Simulation summary

| compound | symmetry | method | result |
|---|---|---|---|
| C3 N1 Ti3 W1 | R3m, #160 | r2SCAN meta-GGA | density 7.829 g cm⁻³; mean nearest-neighbour (NN) spacing 2.147 angstrom; lattice parameter a 3.044 angstrom; lattice constant c 29.92 angstrom; mean bond length between the W site and its 6 nearest neighbours 2.165 angstrom |
| Al4 Co3 Pt1 | P4/mmm, #123 | mBEEF | volume 11.8 Å³/atom |
| alpha-P₃N₅ | C2/c, #15 | r2SCAN meta-GGA | elastic modulus c44 115 GPa; elastic modulus c55 125 GPa; elastic modulus c66 113 GPa; elastic modulus c15 -43.8 GPa; elastic modulus c25 -13.2 GPa; elastic modulus c35 -25.3 GPa |
| Br4 Ce1 Cl2 Rb2 | C2/m, #12 | HSE06 hybrid DFT | calculated bandgap 2.60 eV |
| Co4 Mg1 Sc5 | P4/mmm, #123 | r2SCAN meta-GGA | formation enthalpy -0.27 eV per atom |
| In2 Mg3 Zn1 | Ibam, #72 | r2SCAN meta-GGA | L* value 91; a* value -1; CIELAB b* -2; CIELAB chroma C* 2 |
| Ba1 In1 Sn1 | Imm2, #44 | r2SCAN meta-GGA | mean net atomic charge of Ba from Bader analysis 1.23 e; mean net atomic charge of In from Bader analysis -0.25 e; mean net atomic charge of Sn from Bader analysis -0.97 e |
| As2 Zn1 | P2₁/c, #14 | r2SCAN meta-GGA | elastic modulus c44 24.3 GPa; elastic modulus c55 40.2 GPa; elastic modulus c66 42.2 GPa; elastic modulus c15 -4.7 GPa; elastic modulus c25 5.5 GPa; elastic modulus c35 0.9 GPa |